Simulation summary

formula	space group	functional	result
Ru3Hf2Sc	P4/mmm, #123	r2SCAN meta-GGA	Im ε_inter at ħω = 3 eV 16; Im ε_inter at ħω = 5 eV 15
Ru2Y3Ge3	Cmcm, #63	r2SCAN meta-GGA	Im ε_inter at ħω = 3 eV 13; Im ε_inter at ħω = 5 eV 8.7
SnAu4Ca3	R-3m, #166	r2SCAN meta-GGA	Im ε_inter at ħω = 3 eV 7.3; Im ε_inter at ħω = 5 eV 4.9
Ca2La2Rh3	R-3m	r2SCAN meta-GGA	Im ε_inter at ħω = 3 eV 10; Im ε_inter at ħω = 5 eV 8.7
Ag3Cu	C2/m, #12	r2SCAN meta-GGA	Im ε_inter at ħω = 3 eV 3.4; Im ε_inter at ħω = 5 eV 3.9
Al3Ga5La2	Ibam, #72	r2SCAN meta-GGA	Im ε_inter at ħω = 0.5 eV 84; Im ε_inter at ħω = 0.75 eV 66; Im ε_inter at ħω = 1 eV 51; Im ε_inter at ħω = 1.25 eV 43; Im ε_inter at ħω = 1.5 eV 38; Im ε_inter at ħω = 2 eV 28
SrPtAuGa2	P4/nmm	r2SCAN meta-GGA	Im ε_inter at ħω = 0.5 eV 71; Im ε_inter at ħω = 0.75 eV 57; Im ε_inter at ħω = 1 eV 36; Im ε_inter at ħω = 1.25 eV 28; Im ε_inter at ħω = 1.5 eV 28; Im ε_inter at ħω = 2 eV 15
Sn2InPt2RuY3	Amm2, #38	r2SCAN meta-GGA	Im ε_inter at ħω = 0.5 eV 45; Im ε_inter at ħω = 0.75 eV 26; Im ε_inter at ħω = 1 eV 15; Im ε_inter at ħω = 1.25 eV 12; Im ε_inter at ħω = 1.5 eV 10; Im ε_inter at ħω = 2 eV 17
Cu2TeS	R3m, #160	r2SCAN meta-GGA	Im ε_inter at ħω = 3 eV 2.1; Im ε_inter at ħω = 5 eV 6.9
V2ZrHfAs2	I4mm, #107	r2SCAN meta-GGA	Im ε_inter at ħω = 3 eV 13; Im ε_inter at ħω = 5 eV 10
Al3NiTa2	R-3m, #166	r2SCAN meta-GGA	Im ε_inter at ħω = 0.5 eV 53; Im ε_inter at ħω = 0.75 eV 28; Im ε_inter at ħω = 1 eV 32; Im ε_inter at ħω = 1.25 eV 30; Im ε_inter at ħω = 1.5 eV 27; Im ε_inter at ħω = 2 eV 20
BiPdSb	P4/nmm, #129	r²SCAN+rVV10	Im ε_inter at ħω = 3 eV 8.8; Im ε_inter at ħω = 5 eV 9.0
FeCr3	Cmmm, #65	r2SCAN meta-GGA	Im ε_inter at ħω = 3 eV 24; Im ε_inter at ħω = 5 eV 12
Fe5V3	Im-3m, #229	r2SCAN meta-GGA	Im ε_inter at ħω = 3 eV 27; Im ε_inter at ħω = 5 eV 7.4
La5Cu	P4/mmm	r2SCAN meta-GGA	Im ε_inter at ħω = 0.5 eV 74; Im ε_inter at ħω = 0.75 eV 53; Im ε_inter at ħω = 1 eV 49; Im ε_inter at ħω = 1.25 eV 39; Im ε_inter at ħω = 1.5 eV 31; Im ε_inter at ħω = 2 eV 21
Zn8PdCa3	R-3m, #166	r2SCAN meta-GGA	Im ε_inter at ħω = 3 eV 6.0; Im ε_inter at ħω = 5 eV 5.6
Co2TbGe2	I4/mmm, #139	r2SCAN meta-GGA	Im ε_inter at ħω = 0.5 eV 56; Im ε_inter at ħω = 0.75 eV 29; Im ε_inter at ħω = 1 eV 22; Im ε_inter at ħω = 1.25 eV 18; Im ε_inter at ħω = 1.5 eV 13; Im ε_inter at ħω = 2 eV 13
NiY2Si	P2_1/m, #11	r2SCAN meta-GGA	Im ε_inter at ħω = 3 eV 9.7; Im ε_inter at ħω = 5 eV 8.1
RhCuSr2O6	I4/m, #87	r2SCAN meta-GGA	Im ε_inter at ħω = 0.5 eV 17; Im ε_inter at ħω = 0.75 eV 13; Im ε_inter at ħω = 1 eV 14; Im ε_inter at ħω = 1.25 eV 10; Im ε_inter at ħω = 1.5 eV 12; Im ε_inter at ħω = 2 eV 9.3
BiRhSc	F-43m, #216	r2SCAN meta-GGA	Im ε_inter at ħω = 3 eV 14; Im ε_inter at ħω = 5 eV 13
AuInAs2	P2/m	r2SCAN meta-GGA	Im ε_inter at ħω = 3 eV 14; Im ε_inter at ħω = 5 eV 4.9
Zn7Fe	Fm-3m, #225	r2SCAN meta-GGA	Im ε_inter at ħω = 3 eV 21; Im ε_inter at ħω = 5 eV 4.9
Zr4CO	Pnc2	r2SCAN meta-GGA	Im ε_inter at ħω = 3 eV 12; Im ε_inter at ħω = 5 eV 8.4
Au7Ca2Ge	P-4m2, #115	r2SCAN meta-GGA	Im ε_inter at ħω = 0.5 eV 106; Im ε_inter at ħω = 0.75 eV 60; Im ε_inter at ħω = 1 eV 47; Im ε_inter at ħω = 1.25 eV 26; Im ε_inter at ħω = 1.5 eV 19; Im ε_inter at ħω = 2 eV 10